## Sr2Zr2Sb2OF2 (space group I4/mmm)
DFT (r2SCAN) results
unit-cell volume: 388.3 Å³
number of atoms in the cell: 18

## PtAg2Cu4 (space group I4/mmm)
DFT (r2SCAN) results
unit cell volume: 211.8 Å³
number of formula units Z: 2
volume per atom: 15.13 Å³

## TiFeCoGa (space group F-43m)
SevenNet-0 (machine-learned potential) results
unit cell volume (16 atoms): 197.1 Å³

## LaZrSbO6 (space group P312)
DFT (r2SCAN) results
volume of the unit cell (Z = 1): 130.8 Å³

## Mg3AsN (space group Ibca)
DFT (r2SCAN) results
unit-cell volume (80 atoms): 1413 Å³

## MgSn2VO6 (space group R3)
r2SCAN+U results
volume of the conventional unit cell (hexagonal axes): 345.9 Å³
number of formula units Z: 3

## KSrSb (space group P4/nmm)
AM05 results
unit cell volume (Z = 2): 259.5 Å³

## Cr2Te2I (space group Pnma)
r2SCAN+rVV10 results
conventional cell volume (20 atoms): 545.4 Å³